DFT results

According to DFT-r2SCAN, Sn3Pd4Sc2 in P-3m1, No. 164 has an E_hull of 113 meV/atom, a cohesive energy (E_coh) of 4.49 eV/atom, a N(EF) of 0.44 per eV per atom, a bare Sommerfeld coefficient of 9.36 mJ/(mol K²), a crystallographic density Dx of 8.73 g/cc and a formation energy with SOC of -0.681 eV/atom. At the DFT-r2SCAN level, Ga3Co4Mn in R-3m, No. 166 shows an E_hull of 0.0 meV/atom, a cohesive energy (E_coh) of 4.04 eV/atom, a N(EF) of 0.44 per eV per atom, a bare Sommerfeld coefficient of 8.40 mJ/(mol K²) and a crystallographic density Dx of 8.84 g/cc. According to DFT-r2SCAN, CuNiLa2Ge4 in Amm2, No. 38 has an E_hull of 0.0 meV/atom, a cohesive energy (E_coh) of 4.74 eV/atom, a N(EF) of 0.28 per eV per atom, a bare Sommerfeld coefficient of 5.36 mJ/(mol K²) and a crystallographic density Dx of 7.28 g/cc. At the DFT-r2SCAN level, GaNi2Tb6 in Immm, No. 71 shows an E_hull of 6 meV/atom, a N(EF) of 0.83 per eV per atom, a bare Sommerfeld coefficient of 17.55 mJ/(mol K²) and a crystallographic density Dx of 8.57 g/cc. At the r2SCAN+rVV10 level, IrTh2I2 in C2/m, No. 12 shows an E_hull of 0.0 meV/atom, a cohesive energy (E_coh) of 5.92 eV/atom, a N(EF) of 0.53 per eV per atom, a bare Sommerfeld coefficient of 6.25 mJ/(mol K²), a crystallographic density Dx of 8.98 g/cc and a formation energy with SOC of -1.267 eV/atom. According to DFT-r2SCAN, IrFeB in Fdd2, No. 43 has an E_hull of 51 meV/atom, a cohesive energy (E_coh) of 6.19 eV/atom, a N(EF) of 0.42 per eV per atom, a bare Sommerfeld coefficient of 3.00 mJ/(mol K²), a crystallographic density Dx of 12.28 g/cc and a formation energy with SOC of -0.185 eV/atom. According to DFT-r2SCAN, Nb5LaBa2O15 in P4/mbm, No. 127 has an E_hull of 5 meV/atom, a cohesive energy (E_coh) of 6.76 eV/atom, a N(EF) of 0.15 per eV per atom, a bare Sommerfeld coefficient of 8.3 mJ/(mol K²) and a crystallographic density Dx of 5.88 g/cc. At the DFT-r2SCAN level, RhScY2 in Imm2, No. 44 shows an E_hull of 81 meV/atom, a cohesive energy (E_coh) of 4.89 eV/atom, a N(EF) of 0.95 per eV per atom, a bare Sommerfeld coefficient of 8.96 mJ/(mol K²) and a crystallographic density Dx of 5.53 g/cc. According to DFT-r2SCAN, InNi4Ti5 in P4/m, No. 83 has an E_hull of 26 meV/atom, a cohesive energy (E_coh) of 4.80 eV/atom, a N(EF) of 0.78 per eV per atom, a bare Sommerfeld coefficient of 18.3 mJ/(mol K²) and a crystallographic density Dx of 6.73 g/cc. At the DFT-r2SCAN level, Zr2CO in C2/c, No. 15 shows an E_hull of 45 meV/atom, a cohesive energy (E_coh) of 7.41 eV/atom, a N(EF) of 0.30 per eV per atom, a bare Sommerfeld coefficient of 2.80 mJ/(mol K²) and a crystallographic density Dx of 6.92 g/cc. At the DFT-r2SCAN level, AlTi4AsN2 in P-6m2, No. 187 shows an E_hull of 77 meV/atom, a cohesive energy (E_coh) of 5.68 eV/atom, a N(EF) of 0.44 per eV per atom, a bare Sommerfeld coefficient of 8.24 mJ/(mol K²) and a crystallographic density Dx of 5.13 g/cc. At the DFT-r2SCAN level, Pd8MgSb2 in Immm, No. 71 shows an E_hull of 8 meV/atom, a cohesive energy (E_coh) of 4.07 eV/atom, a N(EF) of 0.29 per eV per atom, a bare Sommerfeld coefficient of 7.4 mJ/(mol K²), a crystallographic density Dx of 10.21 g/cc and a formation energy with SOC of -0.462 eV/atom. According to DFT-r2SCAN, SnTiLa in P4/nmm, No. 129 has an E_hull of 71 meV/atom, a cohesive energy (E_coh) of 4.54 eV/atom, a N(EF) of 0.61 per eV per atom, a bare Sommerfeld coefficient of 4.35 mJ/(mol K²), a crystallographic density Dx of 6.20 g/cc and a formation energy with SOC of -0.589 eV/atom. According to r2SCAN+rVV10, Ti4ZrTe8 in R-3m, No. 166 has an E_hull of 71 meV/atom, a cohesive energy (E_coh) of 4.36 eV/atom, a N(EF) of 0.44 per eV per atom, a bare Sommerfeld coefficient of 13.5 mJ/(mol K²), a crystallographic density Dx of 6.16 g/cc and a formation energy with SOC of -0.836 eV/atom. According to r2SCAN+rVV10, Am3SbTe2 in Immm, No. 71 has an E_hull of 0.0 meV/atom, a cohesive energy (E_coh) of 4.11 eV/atom, a N(EF) of 0.67 per eV per atom, a bare Sommerfeld coefficient of 9.48 mJ/(mol K²), a crystallographic density Dx of 9.40 g/cc and a formation energy with SOC of -1.479 eV/atom. At the DFT-r2SCAN level, CaNiCu2 in R-3m shows an E_hull of 61 meV/atom, a cohesive energy (E_coh) of 3.69 eV/atom, a N(EF) of 0.50 per eV per atom, a bare Sommerfeld coefficient of 4.68 mJ/(mol K²) and a crystallographic density Dx of 5.39 g/cc. At the DFT-r2SCAN level, ZnAg3Ba4 in Pmm2, No. 25 shows an E_hull of 12 meV/atom, a cohesive energy (E_coh) of 2.51 eV/atom, a N(EF) of 0.79 per eV per atom, a bare Sommerfeld coefficient of 14.80 mJ/(mol K²) and a crystallographic density Dx of 5.36 g/cc. At the DFT-r2SCAN level, BaCa5 in Cm shows an E_hull of 7 meV/atom, a cohesive energy (E_coh) of 2.07 eV/atom, a N(EF) of 0.49 per eV per atom, a bare Sommerfeld coefficient of 6.90 mJ/(mol K²) and a crystallographic density Dx of 2.00 g/cc. According to DFT-r2SCAN, WCo in P63/mmc has an E_hull of 137 meV/atom, a cohesive energy (E_coh) of 6.21 eV/atom, a N(EF) of 0.53 per eV per atom, a bare Sommerfeld coefficient of 2.52 mJ/(mol K²), a crystallographic density Dx of 15.59 g/cc and a formation energy with SOC of 0.147 eV/atom. According to DFT-r2SCAN, PtPd8Fe2 in Immm, No. 71 has an E_hull of 84 meV/atom, a cohesive energy (E_coh) of 4.42 eV/atom, a N(EF) of 0.53 per eV per atom, a bare Sommerfeld coefficient of 13.9 mJ/(mol K²), a crystallographic density Dx of 11.62 g/cc and a formation energy with SOC of -0.071 eV/atom. According to DFT-r2SCAN, La9Ga4 in I4/m has an E_hull of 4 meV/atom, a cohesive energy (E_coh) of 4.05 eV/atom, a N(EF) of 0.87 per eV per atom, a bare Sommerfeld coefficient of 26.8 mJ/(mol K²) and a crystallographic density Dx of 6.34 g/cc. At the DFT-r2SCAN level, WV14Zr in Cmmm, No. 65 shows an E_hull of 61 meV/atom, a cohesive energy (E_coh) of 4.90 eV/atom, a N(EF) of 1.15 per eV per atom, a bare Sommerfeld coefficient of 43.2 mJ/(mol K²), a crystallographic density Dx of 7.16 g/cc and a formation energy with SOC of 0.043 eV/atom. At the r2SCAN+rVV10 level, CeS4Cl4 in P-1 shows an E_hull of 109 meV/atom, a cohesive energy (E_coh) of 3.61 eV/atom, a N(EF) of 0.36 per eV per atom, a bare Sommerfeld coefficient of 7.74 mJ/(mol K²) and a crystallographic density Dx of 2.81 g/cc. According to DFT-r2SCAN, AuCu7Pt4 in P-3m1, No. 164 has an E_hull of 54 meV/atom, a cohesive energy (E_coh) of 4.55 eV/atom, a N(EF) of 0.35 per eV per atom, a bare Sommerfeld coefficient of 10.1 mJ/(mol K²), a crystallographic density Dx of 14.56 g/cc and a formation energy with SOC of -0.101 eV/atom.